Computed values

1. C$_{30}$H$_{36}$B$_{2}$O$_{4}$ in P-1: r²SCAN+rVV10 field gradient Vzz (B) 2.63 ×10²¹ V/m², field gradient's asymmetry (B) 0.87, quadrupole coupling size (B) 2.59 MHz, highest NQR line (B) 1.45 MHz
2. NpU$_{3}$Rb$_{3}$S$_{8}$ in R-3m: r²SCAN+rVV10 field gradient Vzz (Rb) -5.29 ×10²¹ V/m², field gradient's asymmetry (Rb) 0.61, quadrupole coupling size (Rb) 17.1 MHz, highest NQR line (Rb) 9.05 MHz
3. C$_{10}$H$_{24}$Cl$_{4}$CuN$_{4}$S$_{2}$ in P-1: r²SCAN+rVV10 field gradient Vzz (Cu) -10.4 ×10²¹ V/m², field gradient's asymmetry (Cu) 0.08, quadrupole coupling size (Cu) 55.4 MHz, highest NQR line (Cu) 27.7 MHz, field gradient Vzz (S) -21.2 ×10²¹ V/m², field gradient's asymmetry (S) 0.95
4. MnNiCa$_{3}$O$_{6}$ in R-3c: r²SCAN+U field gradient Vzz (O) -4.76 ×10²¹ V/m², field gradient's asymmetry (O) 0.87, quadrupole coupling size (O) 2.94 MHz, highest NQR line (O) 0.796 MHz
5. Sn$_{2}$ULi$_{3}$Te$_{6}$ in C2/m: r²SCAN+rVV10 field gradient Vzz (Sn) -0.87 ×10²¹ V/m², field gradient's asymmetry (Sn) 0.58
6. Ga27As26N in P1: r2SCAN field gradient Vzz (N) 0.41 ×10²¹ V/m², field gradient's asymmetry (N) 0.82, quadrupole coupling size (N) 0.204 MHz, highest NQR line (N) 0.195 MHz
7. Pt2Zn in I4/mmm: r2SCAN field gradient Vzz (Zn) -2.68 ×10²¹ V/m², field gradient's asymmetry (Zn) 0.00, quadrupole coupling size (Zn) 7.92 MHz, highest NQR line (Zn) 2.37 MHz
8. La$_{2}$NBr$_{2}$F in Ibam: r2SCAN field gradient Vzz (F) -1.14 ×10²¹ V/m², field gradient's asymmetry (F) 0.13